Simulation summary

TmZnAl [P63/mmc]
functional: r2SCAN meta-GGA
ε_2^inter(3 eV): 12
ε_2^inter(5 eV): 8.0

BaRuRhGe2 [I-4m2]
functional: r2SCAN meta-GGA
V_zz at the Ba nucleus: -14.9 ×10²¹ V/m²
η of the EFG at Ba: 0.00
magnitude of the Ba quadrupole coupling constant: 85.2 MHz
highest pure quadrupole resonance frequency of barium: 42.6 MHz
V_zz at the Ru nucleus: 2.73 ×10²¹ V/m²
η of the EFG at Ru: 0.00

ScMn3Rh4 [Im-3m]
functional: r2SCAN meta-GGA
magnetization M: 1.62 μB per atom

Y2Pt3CuGa4 [C222], Lu substituting for Y, 1 in 6
functional: DFT (PBEsol)
energy of substitution: 0.34 eV

Hf4RhZn [P4/mmm]
functional: r2SCAN meta-GGA
Hf 5d partial density of states at the Fermi level per eV per Hf atom: 0.52
Rh 4d partial density of states at the Fermi level per eV per Rh atom: 0.52
Zn 3d partial density of states at the Fermi level per eV per Zn atom: 0.011

WMo2S2Se2Te2 [P3m1]
functional: optB88-vdW
remark: doubtful: it includes the strain energy of another functional's geometry
ΔE_f: -0.53 eV per atom

TlTaCl6 [C2/c]
functional: r2SCAN+rVV10
NN Ta–Cl separation: 2.36 Å
NN Tl–Cl separation: 3.44 Å

LaMn2SiGeC [P4mm]
functional: HISS
calculated E_g: 0.00 eV

Ag2HgGeS4 [I-42m], free carriers (electrons)
functional: HSE06 + spin-orbit coupling
(S²σ/τ)_max at room temperature: 1.6 ×10¹⁰ W/(m K² s)
(S²σ/τ)_max at T = 600 K: 4.3 ×10¹⁰ W/(m K² s)
(S²σ/τ)_max at T = 900 K: 7.8 ×10¹⁰ W/(m K² s)

ReTe2 [P-1]
functional: r2SCAN + spin-orbit coupling
remark: The undoped crystal's own electrons and holes change the coefficient by 10 μV/K or more up to 10¹⁹ per cm³ at 600 K and up to 10²⁰ at 900 K, and the second set's often at heavier doping and lower temperature too. Those values hang on the gap, and on giving electrons and holes the same relaxation time. r2SCAN usually makes a gap too narrow. HSE06 gives these bands a gap of 0.81 eV
n_i(300 K): 4.2e+15 cm^-3
n_i(600 K): 1.7e+18 cm^-3
n_i(900 K): 1.7e+19 cm^-3

ordered Mg0.75Zn0.25Te [R-3m]
functional: WC
density of states within about 0.2 eV of the Fermi energy: 0.221 states/eV per atom

MgZrRh4Zn2 [P4/mmm]
functional: r2SCAN meta-GGA
total e–ph coupling constant: 0.18
share of the total EPC constant due to the three lowest-frequency phonon branches: 29 %
superconducting critical temperature T_c: 0.00 K
anisotropic superconducting transition temperature: 0.00 K
electronic specific heat coefficient γ including electron-phonon enhancement: 7.8 mJ/(K² mol of formula units)
D(E_F) including both spins: 0.35 per eV per atom

Cu3Au-type CrPt3
functional: DFT (PBEsol)
density of states within about 0.4 eV of the Fermi energy: 1.084 states/eV per atom
spin polarization near E_F: 59.53 %
largest local spin magnetic moment μ_spin: 2.686 Bohr magnetons
measured: ordered moment = 2.22 μB (for Cr, 300 K, ordered alloy)

ordered Mg0.5Zn0.5O [P-4m2], +2% equibiaxial strain in (001)
functional: rigid-ion Morse (force field)
average volume per atom: 11.9 Å^3/atom

HfSe2 [Pca21]
functional: DFT (PBEsol)
ΔE_f: -1.18 eV per atom

MgZn4Co6O16 [Cm]
functional: r2SCAN+U shifted to the HSE06 gap
zero-frequency electronic refractive index: 2.86
high-frequency dielectric constant: 8.17
n(589 nm): 2.94
long-wavelength Δn: 0.277
Δn at 589 nm: 0.252
threshold energy for direct absorption of 1 per micrometer: 0.90 eV